hexagonal AlZr3 (space group P-6m2) by WC -> conventional cell volume (4 atoms) 85.33 Å³, volume per atom 21.33 Å³
orthorhombic Hf4ZrN5 (space group Immm) by DFT-PBE -> conventional cell volume 236.4 Å³, number of formula units Z 2
tetragonal Au5Mn2Sb (space group I4/mmm) by DFT-r2SCAN -> conventional cell volume 289.4 Å³, number of atoms in the cell 16
orthorhombic ScZrNi2 (space group Cmmm) by DFT-PBEsol -> conventional cell volume 124.7 Å³, number of formula units Z 2
CsZn4SbP2 (space group P4/mmm) by DFT-r2SCAN -> conventional cell volume 375.5 Å³, number of atoms in the cell 16
orthorhombic PbHg2ZnTe3S (space group Pmm2) by PET-MAD-S 1.6+D3(BJ) (machine-learned potential) -> conventional cell volume (Z = 1) 264.9 Å³, volume per atom 33.11 Å³
monoclinic TlInCl4 (space group P2/c) by HSEsol -> conventional cell volume (Z = 2) 366.8 Å³
Mg2In2Bi (space group P4/mbm) by r2SCAN+rVV10 -> conventional cell volume 248.4 Å³, number of atoms in the cell 10